Calculated properties

At the HSE06+D3(BJ) level, a sheet of Ti2CF2 (P-3m1) (1 layer) shows a calculated band gap of 0.0 eV. According to HSE06, HgAl2O4 (mercury aluminum oxide) (#227) has a calculated band gap of 2.9 eV. According to DD-RSH-CAM, selenium disulphide (#5) (+1.5% strain along [010], no Poisson relaxation) has a calculated band gap of 2.7 eV. At the HSE06 level, RbPdNpSe3 (rubidium palladium neptunium selenide) (#11) shows a calculated band gap of 0.0 eV. At the HSEsol level, InBN2 (110) (#122) (7.9 Å slab) shows a calculated band gap of 1.8 eV. According to HSE06, MgAu2Ge (magnesium gold germanide) (#11) has a calculated band gap of 0.0 eV. According to LAK, rutile niobium(IV) oxide (#136) (lattice parameters set to MoO2 values) has a calculated band gap of 0.0 eV. Experiment gives unstrained NbO2 (I41/a) a band gap of 0.88 eV. At the r2SCAN level, C14 HfFe2 shows a calculated band gap of 0.0 eV. According to HSE06, TlMn(SeO4)2 (C2/m) has a calculated band gap of 2.6 eV. According to r2SCAN+rVV10, ilmenite-type lithium metaarsenate has a calculated band gap of 4.6 eV. At the HSE06 level, Rb2Ba2Te3 (rubidium barium telluride) (#199) shows a calculated band gap of 2.9 eV. According to r2SCAN, the Y-Mg-Ni compound YMg11Ni (#12) has a calculated band gap of 0.0 eV.